Simulation summary

We ran optB88-vdW on Cu3Au-type Ir₃Nb and found that its volume of the unit cell (Z = 1) is 61.02 Å³.
We ran PET-OMat-S (machine-learned potential) on AgCuNi₄Sn₂ (space group R3̄m) and found that its unit cell volume (hexagonal axes) is 336.6 Å³, its number of atoms in the cell is 24 and its volume per atom is 14.02 Å³.
When N₂Ti₂WZr (space group Amm2) is calculated with DFT (PBEsol), the volume of the unit cell (12 atoms) is 153.8 Å³.
We ran DFT (r2SCAN) on Ba4Nb2TcO12 (space group R3m) and found that its conventional cell volume (hexagonal axes, Z = 3) is 810.5 Å³ and its volume per atom is 14.22 Å³.
We ran DFT (LDA) on Au₂PdZn (space group P4/mmm) and found that its cell volume V is 60.20 Å³ and its number of formula units Z is 1.
We ran mBEEF on HfNScZr₂ (space group P4/mmm) and found that its volume of the conventional unit cell is 92.66 Å³ and its number of atoms in the cell is 5.
When K₂Li₄PSb (space group Pmm2) is calculated with DFT (r2SCAN), the cell volume is 197.2 Å³, the number of formula units Z is 1 and the volume per atom is 24.65 Å³.
We ran hybrid DFT (HSE06) on Li2BaCdSb2 (space group C2/m) and found that its unit-cell volume (Z = 2) is 311.4 Å³ and its volume per atom is 25.95 Å³.
We ran optB86b-vdW on LiRhTe₂ (space group P3̄m1) and found that its unit cell volume (4 atoms) is 85.39 Å³.
We ran rev-vdW-DF2 on Pd3AlPb2Br2 (space group Imm2) and found that its volume of the unit cell (Z = 2) is 389.4 Å³.
We ran MACE-MPA-0 (machine-learned potential) on Co3PtCu8Al2 (space group Pm) and found that its cell volume (Z = 1) is 174.9 Å³.
When CNTiV (space group R3m) is calculated with optB88-vdW, the cell volume V (hexagonal axes, 12 atoms) is 112.6 Å³ and the volume per atom is 9.387 Å³.
We ran HSEsol on BiGeY (space group Cmcm) and found that its conventional cell volume (Z = 4) is 295.7 Å³.
We ran r2SCAN+rVV10 on CsEuInTe₃ (space group Cmcm) and found that its unit cell volume is 960.0 Å³ and its number of formula units Z is 4.
We ran DFT (PBE) on Mo5TiN6 (space group P-3m1) and found that its unit-cell volume is 119.9 Å³, its number of atoms in the cell is 12 and its volume per atom is 9.993 Å³.
When Au₃InSb (space group P6̄m2) is calculated with MACE-MPA-0 (machine-learned potential), the unit-cell volume (5 atoms) is 115.1 Å³ and the volume per atom is 23.02 Å³.
We ran SCAN on Sc₃Sn (space group Pm3̄m) and found that its volume of the conventional unit cell is 90.98 Å³ and its number of formula units Z is 1.
When O₁₂SmTa₃Y₂ (space group P2/c) is calculated with DFT (r2SCAN), the unit cell volume (Z = 2) is 448.6 Å³.
When GaBP2 (space group Pmc21) is calculated with PBEsol+D3(BJ), the cell volume is 120.3 Å³, the number of atoms in the cell is 8 and the volume per atom is 15.04 Å³.
When Heusler Cu₂InSc (space group Fm3̄m) is calculated with DFT (PBEsol), the cell volume V is 252.6 Å³ and the number of formula units Z is 4.
We ran r2SCAN+rVV10 on AgF₃Mn (space group Pnma) and found that its cell volume (20 atoms) is 264.0 Å³ and its volume per atom is 13.20 Å³.
We ran DFT (r2SCAN) on BiMoO₄ (space group Cmcm) and found that its volume of the unit cell (Z = 4) is 325.0 Å³.
When AgLiO₄S (space group I4̄) is calculated with DFT (r2SCAN), the unit cell volume is 194.7 Å³, the number of formula units Z is 2 and the volume per atom is 13.91 Å³.
We ran r2SCAN+rVV10 on BBiS₄Sr (space group C2/m) and found that its cell volume V (Z = 4) is 644.6 Å³ and its volume per atom is 23.02 Å³.
When Au₃Fe₃MoSnZn (space group P4/nmm) is calculated with DFT (r2SCAN), the volume of the unit cell is 288.0 Å³, the number of formula units Z is 2 and the volume per atom is 16.00 Å³.
We ran CHGNet 0.3.0 (machine-learned potential) on antifluorite Mg₂Pb and found that its unit cell volume (Z = 4) is 334.8 Å³.
We ran Stillinger-Weber (force field) on Cd₂HgS₂Se (space group Cm) and found that its volume of the conventional unit cell is 310.3 Å³ and its number of atoms in the cell is 12.
When Ag₂O₂Zn (space group P2₁/c) is calculated with DFT (r2SCAN), the volume of the conventional unit cell is 298.6 Å³, the number of atoms in the cell is 20 and the volume per atom is 14.93 Å³.
When InGa2AlAs4 (space group R3m) is calculated with GFN1-xTB (tight binding), the unit cell volume (hexagonal axes) is 571.6 Å³ and the number of formula units Z is 3.
When C₄CrSi₂W (space group P3m1) is calculated with DFT (r2SCAN), the cell volume V (8 atoms) is 90.12 Å³.
When AsGeMgO₈Sb (space group Cm) is calculated with MACE-MPA-0 (machine-learned potential), the unit cell volume (24 atoms) is 299.0 Å³.
When CoMn₅Ni (space group R3m) is calculated with DFT (r2SCAN), the conventional cell volume (hexagonal axes) is 217.5 Å³, the number of formula units Z is 3 and the volume per atom is 10.36 Å³.